DFT results

Formula  Symmetry  Theory  Result
H<sub>4</sub>PF  P6<sub>3</sub>mc  LDA  unit cell volume 182.7 Å³; number of formula units Z 2; volume per atom 15.22 Å³
Mg<sub>6</sub>ScLa<sub>5</sub>  Cmmm  r2SCAN  cell volume V (24 atoms) 722.4 Å³
zinc-blende cadmium selenide  F-43m  r2SCAN  unit cell volume 231.2 Å³; number of atoms in the cell 8
Al<sub>4</sub>InSb<sub>5</sub>  I-4  r2SCAN  volume of the unit cell 609.4 Å³; number of formula units Z 2
TaLu<sub>2</sub>NaO<sub>6</sub>  R3  r2SCAN+rVV10  conventional cell volume (hexagonal axes, Z = 3) 384.6 Å³
Ru<sub>7</sub>Co  Fm-3m  PET-OMat-S (machine-learned potential)  unit cell volume (Z = 4) 429.9 Å³
wolframite-type magnesium tungstate  -  PBE0  unit cell volume (Z = 2) 131.2 Å³
In2Ga2P3Sb  R3m  r2SCAN  volume of the conventional unit cell (hexagonal axes) 603.0 Å³; number of formula units Z 3
MgLaAlO4  Aem2  MACE-MPA-0 (machine-learned potential)  cell volume V (Z = 4) 381.1 Å³
Ta3B8  Cmmm  r2SCAN  unit cell volume (22 atoms) 210.5 Å³
Pt<sub>2</sub>MoTa  P4/mmm  r2SCAN  unit cell volume (Z = 1) 62.48 Å³
ordered In<sub>1.5</sub>Ga<sub>1.5</sub>BN<sub>4</sub>  Cm  GFN1-xTB (tight binding)  cell volume 420.5 Å³; number of atoms in the cell 32